First-principles data

Calculations on KGaSnSeS3 (P1) with r2SCAN meta-GGA yield a conventional cell volume of 202.1 Å³ and a number of formula units Z of 1.
With r2SCAN meta-GGA, we obtain for intermetallic SrRhCd2 (Cmcm) a unit cell volume of 379.4 Å³, a number of atoms in the cell of 16 and a volume per atom of 23.71 Å³.
Calculations on cerussite (PbCO3) (Pnma) with DFT (PBEsol) yield a cell volume V of 266.8 Å³ and a number of atoms in the cell of 20.
Calculations on Ga4As3N (P-43m) with GFN1-xTB (tight binding) yield a cell volume V (8 atoms) of 166.9 Å³.
Calculations on the potassium sodium magnesium antimonide KNaMg2Sb2 (P4mm) with r2SCAN+rVV10 yield a unit-cell volume of 176.6 Å³, a number of formula units Z of 1 and a volume per atom of 29.43 Å³.
With PBE+U, we obtain for the magnesium iron niobium oxide Mg2FeNb2O8 (C2/c) a volume of the conventional unit cell (Z = 4) of 606.8 Å³.
With r2SCAN meta-GGA, we obtain for scheelite SrWO4 (I41/a) a volume of the conventional unit cell of 352.0 Å³ and a number of atoms in the cell of 24.
Calculations on intermetallic TiTaAl4 (Amm2) with MACE-MPA-0 (machine-learned potential) yield a unit cell volume of 190.1 Å³ and a number of formula units Z of 2.